DFT results

According to r²SCAN, trigonal Co4Fe3Pd3 (space group P3m1) (remark: another spin order may be lower) has a net magnetic moment of 17.10 μB/formula unit. According to r2SCAN+rVV10, NaCl-type CsH has a M_tot of 0.00 μB per formula unit.